r2SCAN run on BaSi₂O₅ (space group Cmce) finished: shear modulus G = 37 GPa, Young's modulus E = 100 GPa
PET-OMat-S (machine-learned potential) run on IrRh₇ (space group Fm-3m) finished: wavenumber of the lowest-lying optical phonon at the Brillouin zone centre (negative if imaginary) = 113.7 cm^-1